FeRh2In (P4/mmm), at 9 GPa by HSE06 hybrid DFT -> lowest optical phonon frequency at Γ (imaginary shown as negative) 145.6 cm-1
Cu2Ta3 (I4/mmm, No. 139) by EAM (force field) -> lowest optical phonon frequency at Γ (imaginary shown as negative) 86.58 cm-1